Simulation summary

With PET-OMat-S (machine-learned potential), we obtain for SrHfBi4Sb2 [P-4m2] a unit cell volume (Z = 1) of 238.3 Å³.
With PBEsol, we obtain for orthorhombic NaTaF<sub>3</sub> [Imma] (remark: doubtful: the cells may be in different spin or electronic states, so their differences needn't come from the stated change) a cell volume (20 atoms) of 244.8 Å³ and a volume per atom of 12.24 Å³.
Calculations on cubic CoFe<sub>2</sub>Si [Fm-3m] with r2SCAN (remark: doubtful) yield a cell volume V (16 atoms) of 180.4 Å³.
With PET-OMAD-S (machine-learned potential), we obtain for thortveitite-type indium disilicate a volume of the conventional unit cell of 265.1 Å³ and a number of formula units Z of 2.
With vdW-DF-cx, we obtain for sillenite Bi<sub>12</sub>GeO<sub>20</sub> a unit cell volume (Z = 2) of 1034 Å³.
With r2SCAN+rVV10, we obtain for triclinic Mg<sub>8</sub>Hg<sub>3</sub>MoSbTe<sub>11</sub> [P1] a unit cell volume of 804.2 Å³ and a number of formula units Z of 1.
Calculations on triclinic CuS<sub>2</sub>O<sub>7</sub> [P-1] with r2SCAN yield a unit-cell volume of 270.7 Å³, a number of formula units Z of 2 and a volume per atom of 13.54 Å³.
With HSE06+D3, we obtain for monoclinic Cu(OH)Br [P2<sub>1</sub>/c] a conventional cell volume (16 atoms) of 233.4 Å³.
Calculations on LaFeO3 [P3m1] with PBE yield a unit cell volume of 71.71 Å³ and a number of atoms in the cell of 5.
With r2SCAN+rVV10, we obtain for PtWSe3 [P312] a cell volume of 1252 Å³ and a number of formula units Z of 12.
With r2SCAN+U, we obtain for CuPtO3 [C2/m] a unit cell volume of 215.0 Å³ and a number of formula units Z of 4.
Calculations on monoclinic CoPt<sub>2</sub>Cu [C2/m] with HSE12 yield a unit cell volume of 112.0 Å³ and a number of atoms in the cell of 8.
With HSEsol, we obtain for tetragonal Cd<sub>2</sub>OSe [I-42d] a unit cell volume (16 atoms) of 337.0 Å³ and a volume per atom of 21.06 Å³.
With r2SCAN, we obtain for monoclinic La<sub>6</sub>Ru<sub>3</sub>Au [P2<sub>1</sub>/m] a unit-cell volume (20 atoms) of 576.8 Å³.
Calculations on CsCl-type RuGa with PBE yield a unit cell volume (2 atoms) of 28.03 Å³.
Calculations on monoclinic CaMgZn [P2<sub>1</sub>/c] with r2SCAN yield a unit cell volume (12 atoms) of 298.0 Å³ and a volume per atom of 24.83 Å³.